Calculated properties

Within SG4, Nb2Mo2CN2 [Imm2, No. 44] is found to have a ΔHf of -0.65 eV atom⁻¹. Within DFT (LDA), Rb4AuBr3 [Cmmm, No. 65] is found to have a ΔHf of -1.50 eV atom⁻¹. Within DFT-r2SCAN, Pd2AlSn [Pmc2_1, No. 26] (SL with (m, n) = (1, 1)) is found to have a ΔHf of -0.60 eV atom⁻¹. NbS2I2 [C2/m, No. 12] was studied in r2SCAN+rVV10, where its ΔHf equals -0.78 eV atom⁻¹. In experiments on Rh2S3 (Pbcn), the formation enthalpy is -262.8 kJ/mol (298 K). Rh2S3 [Pbcn, No. 60] was studied in MS2, where its ΔHf equals -0.59 eV atom⁻¹. CoPt4Fe3 [I4/mmm, No. 139] was studied in MACE-MPA-0 (machine-learned potential) (remark: not the ground state), where its ΔHf equals -0.21 eV atom⁻¹. Within DFT-r2SCAN, Au4PdSn3 [Pmm2] is found to have a ΔHf of -0.07 eV atom⁻¹. Rb2Li2PtO4 [C2/m, No. 12] was studied in mBEEF (remark: doubtful: the cell isn't fully relaxed), where its ΔHf equals -1.49 eV atom⁻¹. Ta4Nb4Ni3Pd [I4mm, No. 107] was studied in MACE-MPA-0 (machine-learned potential), where its ΔHf equals -0.19 eV atom⁻¹. V6NiSi [Pm-3, No. 200] was studied in DFT-r2SCAN, where its ΔHf equals -0.31 eV atom⁻¹. Rb4Ge3Si [P-43n, No. 218] was studied in DFT-r2SCAN, where its ΔHf equals -0.24 eV atom⁻¹. Measurements on V2O (phase not stated) find a formation enthalpy of -456 kJ/mol. Within DFT-PBEsol, V2O [P-3m1, No. 164] is found to have a ΔHf of -1.29 eV atom⁻¹. YRh2B2 [Fddd] was studied in DFT-r2SCAN, where its ΔHf equals -0.76 eV atom⁻¹. When Sr(OH)2 (Pnma) is measured, the formation enthalpy is -968.9 kJ/mol (298 K). Within DFT-HSE06, Sr(OH)2 [Pnma, No. 62] is found to have a ΔHf of -1.89 eV atom⁻¹. langasite-type La3Zn3SbSi2O14 was studied in DFT-r2SCAN, where its ΔHf equals -2.77 eV atom⁻¹. Within DFT-r2SCAN, Sc39N34 [P-3m1] is found to have a ΔHf of -2.03 eV atom⁻¹. ZrPtSSe3 [Cm] was studied in r2SCAN+D3(BJ), where its ΔHf equals -1.00 eV atom⁻¹. Hf2ON2 [P1, No. 1] was studied in DFT-r2SCAN, where its ΔHf equals -2.46 eV atom⁻¹. Within DFT-r2SCAN, NiTa4S8 [P63/mmc] is found to have a ΔHf of -1.17 eV atom⁻¹. Within DFT-r2SCAN, Na2Sc2NpS6 [C2/m, No. 12] is found to have a ΔHf of -1.96 eV atom⁻¹. CaNpF6 [Fm-3m, No. 225] was studied in DFT-r2SCAN, where its ΔHf equals -4.05 eV atom⁻¹. Within mBEEF, Ca2ZnY [P4mm] is found to have a ΔHf of -0.13 eV atom⁻¹. CeCoPa2O8 [P2/m] was studied in r2SCAN+U, where its ΔHf equals -3.45 eV atom⁻¹. La3As2P [P-3m1, No. 164] was studied in vdW-DF3-opt2, where its ΔHf equals -1.59 eV atom⁻¹.